Simulation summary

Crystal, Space group, Theory, Result
tetragonal CdZnTe2(100) [zincblende (110)] covered by orthorhombic BaPdS2(110), -, r2SCAN+rVV10, work of separation 0.496 J m-2; shortest interatomic distance across the interface 2.60 Å; interface dipole potential step ΔV -1.70 eV
Ba2MgGa4Al3, P-4m2, DFT (r2SCAN), Fermi-level density of states 0.31 per eV per atom